{"compound": "GaSbSeTe₂", "space_group": "R3m, #160", "method": "DFT-LDA", "conventional cell volume (hexagonal axes) [Å³]": 401.0, "number of formula units Z": 3, "volume per atom [Å³]": 26.74}
{"compound": "InTiZr", "space_group": "I4mm, #107", "method": "r2SCAN+SOC", "volume of the unit cell (Z = 2) [Å³]": 123.9, "volume per atom [Å³]": 20.65}
{"compound": "O₄Pb₃", "space_group": "Pbam, #55", "method": "DFT (PBEsol)", "unit cell volume (14 atoms) [Å³]": 232.5, "volume per atom [Å³]": 16.61}
{"compound": "CsMg2Cd2P3", "space_group": "P4mm", "method": "DFT (PBEsol)", "unit cell volume (Z = 1) [Å³]": 198.6}
{"compound": "NiS₄V₂", "space_group": "C2/m, #12", "method": "MACE-MPA-0 (machine-learned potential)", "conventional cell volume (14 atoms) [Å³]": 207.7}
{"compound": "OsO4", "space_group": "C2/c", "method": "DFT (PBEsol)", "unit cell volume [Å³]": 361.0, "number of atoms in the cell": 20}
{"compound": "UCdO4", "space_group": "Cmmm", "method": "DFT (PBEsol)", "unit cell volume [Å³]": 169.4, "number of atoms in the cell": 12, "volume per atom [Å³]": 14.12}
{"compound": "ORb₂", "space_group": "Pnma, #62", "method": "PET-OMAD-S (machine-learned potential)", "cell volume V (Z = 4) [Å³]": 281.5}
{"compound": "SiSn", "space_group": "Amm2, #38", "method": "TM", "unit cell volume [Å³]": 424.2, "number of atoms in the cell": 16}
{"compound": "Sr4AlTaO8", "space_group": "Cmmm", "method": "DFT (r2SCAN)", "cell volume V [Å³]": 378.8, "number of formula units Z": 2, "volume per atom [Å³]": 13.53}
{"compound": "K4CuV5O15Cl", "space_group": "P4", "method": "DFT (r2SCAN)", "unit cell volume [Å³]": 427.4, "number of atoms in the cell": 26, "volume per atom [Å³]": 16.44}
{"compound": "Li2Ni3MnO8", "space_group": "R-3m", "method": "DFT (r2SCAN)", "volume of the conventional unit cell (hexagonal axes, 42 atoms) [Å³]": 391.4}
{"compound": "Bi₃In₂Sb", "space_group": "P-6m2, #187", "method": "DFT (PBEsol)", "remark": "doubtful: the k-mesh, or the interpolation on it, may be too coarse", "volume of the conventional unit cell (6 atoms) [Å³]": 174.4}
{"compound": "rock-salt BiSe", "method": "DFT-LDA", "cell volume V [Å³]": 220.0, "number of formula units Z": 4}
{"compound": "zinc-blende GaN", "space_group": "F-43m", "method": "DFT (r2SCAN)", "volume of the conventional unit cell (8 atoms) [Å³]": 91.51}
{"compound": "BiNaO₆Zr₂", "space_group": "P4mm, #99", "method": "DFT (PBE)", "unit-cell volume (10 atoms) [Å³]": 147.2, "volume per atom [Å³]": 14.72}